CuPt-ordered Ga<sub>0.5</sub>Al<sub>0.5</sub>As | a thermal average over PBEsol's bands (fitted to HSE06's, with spin-orbit coupling) | HSE06 conductivity effective mass of electrons 0.106 m_0 | hole transport effective mass m*<sub>σ</sub> from HSE06 bands 0.490 m_0
zinc-blende CdS (F-43m) | a thermal average over PBEsol's bands (fitted to HSE06's) | HSE06 conductivity effective mass of electrons 0.181 m_0
TiCu<sub>2</sub>Ag<sub>2</sub>S<sub>4</sub> (I-42m), carriers: both | a thermal average over PBEsol's bands (fitted to HSE06's) | HSE06 conductivity effective mass of electrons 0.491 m_0